First-principles data

formula & symmetry & method & result \\
\hline
Al6GaIn3As6Sb4 & C2 & HSE06 & conventional cell volume 1079 Å³; number of formula units Z 2 \\
FeCs3I3Br2F & Pc & HSE06 & conventional cell volume (20 atoms) 840.0 Å³ \\